Computed values

VPtCs₂S₄ (#70) by r2SCAN+rVV10 → energy above hull 101 meV/atom, cohesive energy 4.23 eV/atom, density 4.67 g/cm³, formation energy with spin-orbit coupling -1.109 eV/atom